| Crystal | Space group | Functional | Result |
|---|---|---|---|
| La2CuTiS5 | Cmc21 | r²SCAN | modulus of the titanium nuclear quadrupole coupling e²Qq/h 10.1 MHz; highest Ti NQR frequency 2.17 MHz |
| MgInGaO4 | Imma | r²SCAN | modulus of the indium nuclear quadrupole coupling e²Qq/h 53.0 MHz; highest In NQR frequency 8.11 MHz; EFG tensor eigenvalue Vzz for Ga -1.74 ×10²¹ V/m²; (Vxx − Vyy)/Vzz at the Ga site 0.86; modulus of the gallium nuclear quadrupole coupling e²Qq/h 7.18 MHz; highest Ga NQR frequency 4.00 MHz |
| Nb2VPt | P42/mmc | r²SCAN | modulus of the vanadium nuclear quadrupole coupling e²Qq/h 0.561 MHz; highest V NQR frequency 0.120 MHz |
| CsHf2Br9 | P2/c | r2SCAN+rVV10 | modulus of the hafnium nuclear quadrupole coupling e²Qq/h 356 MHz; highest Hf NQR frequency 74.4 MHz |
| PdAuAl2 | P4/mmm | r²SCAN | modulus of the aluminum nuclear quadrupole coupling e²Qq/h 0.186 MHz; highest Al NQR frequency 0.056 MHz |
| Rb6I3BrCl2 | C2/m | r2SCAN+rVV10 | modulus of the chlorine nuclear quadrupole coupling e²Qq/h 1.38 MHz; highest Cl NQR frequency 0.690 MHz |
| SrPt2AlSn | P21/m | r²SCAN | modulus of the aluminum nuclear quadrupole coupling e²Qq/h 2.07 MHz; highest Al NQR frequency 0.621 MHz; EFG tensor eigenvalue Vzz for Sn 1.60 ×10²¹ V/m² |
| RbK3Ru2O8 | P-3m1 | r²SCAN | modulus of the ruthenium nuclear quadrupole coupling e²Qq/h 8.04 MHz; highest Ru NQR frequency 2.41 MHz |